At the HSE06 level, rhombohedral Ta2Ru3Si2 (R3m) shows a calculated min. direct gap of 1.69 eV, a bandgap calculated with spin–orbit coupling (SOC) of 0.86 eV and a calculated min. direct gap (incl. SOC) of 1.57 eV. According to r²SCAN+U, Mo2O2(PO4)(P2O7) (C2/c) has a formation energy of -2.21 eV per atom. According to r²SCAN, trigonal LaPdAuSn (P-3m1) has an average QTAIM charge of La of 1.64 e, an average QTAIM charge of Pd of -0.75 e, an average QTAIM charge of Au of -1.00 e and an average QTAIM charge of Sn of 0.11 e. At the r²SCAN with HSE06 band edges level, an interstitial H atom (H_i) in monoclinic La2O2(SO4) (C2/c) (in the growth that favours it most) shows a formation energy (EF = Eg/2) of 1.47 eV. According to r²SCAN + spin-orbit coupling, hole-type charge carriers in defect spinel Zn2Ti3O8 has a maximum PF/τ at room temperature of 12 ×10¹⁰ W/(m K² s). At the HSE06 level, tetragonal Ag2InGaS4 (I-4) shows a calculated min. direct gap of 1.85 eV, a bandgap calculated with spin–orbit coupling (SOC) of 1.84 eV, a mass density of 4.72 g/cm^3 and a ΔE vs. competing phases of 0 meV/atom. According to r²SCAN+rVV10, rhombohedral NaSr2Hf4Zn12 (R3m) has a volume per atom of 20.4 Å³/atom. According to MACE-MPA-0 (machine-learned potential), orthorhombic Ce2FeGe4 (Amm2) (-2% uniaxial strain along [100]) has a strain energy per atom of 2.817 meV/atom and a uniaxial stress (+ tensile, − compressive) of -2.175 GPa. According to r²SCAN with HSE06 band edges, C on O's site in MgP2O6 (C2/c) (site 8f at 0.08 0.11 0.15) has a number of unpaired electrons in the +2 charge state of 0.00, a number of unpaired electrons in the +1 charge state of 1, a number of unpaired electrons in the 0 charge state of 2, a number of unpaired electrons in the -1 charge state of 1 and a number of unpaired electrons in the -2 charge state of 0.00. At the r²SCAN level, monoclinic YAm5N6 (C2/m) shows a spontaneous magnetization of 1.88 T and a spin polarization at the Fermi level of 100 %. At the r²SCAN+U level, cubic ScUF6 (Fm-3m) shows an energy separation to the next valence band of the same spin of 0.00 eV. According to r²SCAN, monoclinic Zn2GeO3 (P2_1/c) has a formation energy of -1.52 eV per atom. At the r²SCAN with HSE06 band edges level, an Al-site vacancy (V_Al) in monoclinic CaAl4O7 (C2/c) (site 8f at 0.12 0.44 0.74, in the growth that favours it most) shows a defect formation energy ΔHD,q (q = -3, EF = EV) of 12.55 eV. At the r²SCAN+rVV10 level, SrScAs (P4/nmm) shows a spontaneous magnetization of 0.12 T and a spin polarization at the Fermi level of -6 %. According to PET-OMAD-S (machine-learned potential), trigonal Ta3MoN2 (P-3m1) (P-3m1 order with 25% unlike pairs) has a formation energy of -0.80 eV per atom. According to GGA-PBEsol, monoclinic AgTe2S (Cm) (remark: doubtful) has a ρ(300 K) of 93.1 μΩ·cm. According to r²SCAN, CaPt on an a-ZrO2 substrate (remark: a learned potential made the glass; this method failed a lab check: effective work function on HfO₂) has a Φm,eff of 3.63 eV. According to r²SCAN, Hf2NbGe2 (P4/mbm) has a g(EF) of 0.36 per eV per atom. According to r²SCAN+rVV10 shifted to the HSE06 gap, CsCuPuSe3 (Cmcm) has a refractive index in the long-wavelength limit of 2.83, an optical permittivity ε_opt of 8.02, a long-wavelength Δn of 0.828, a 589 nm birefringence of 0.876 and a threshold energy for direct absorption of 1 per micrometer of 1.29 eV. According to r²SCAN, tetragonal Pd2Pt5Cu (I4/mmm) has a zz component of the Cu electric-field-gradient tensor in its principal axis system of 0.17 ×10²¹ V/m², a Cu quadrupolar asymmetry parameter ηQ of 0.00, a magnitude of CQ(Cu) of 0.923 MHz and a highest NQR transition frequency for Cu of 0.461 MHz. According to r²SCAN, hexagonal Nb4AlGeC2 (P-6m2) has a formation energy of -0.58 eV per atom. According to r²SCAN+U, monoclinic Ba2Mo3O10 (C2/m) (at 300 K) has a lattice thermal conductivity along the a axis of 1.6 W/m·K, a lattice thermal conductivity along the b axis of 1.4 W/m·K and a κ_lat (c axis) of 1.3 W/m·K. According to r²SCAN, Ag2SiS3 (Cmc21) has a nearest-neighbour Si–S distance of 2.08 Å and a nearest-neighbour Ag–S distance of 2.51 Å. At the revTPSS level, tetragonal Ba2BeN2 (I4/mmm) (+1.5% uniaxial strain along [100], other dimensions held) shows a strain energy per atom of 1.345 meV/atom and a uniaxial stress (+ tensile, − compressive) of 1.455 GPa.